Calculated properties

When Cu2Ag3Al [P2/m] is calculated with LDA, the unit-cell volume is 85.63 Å³ and the number of atoms in the cell is 6.
We ran r2SCAN on orthorhombic Y3Au4Si4 [Immm] and found that its unit-cell volume (Z = 2) is 432.3 Å³.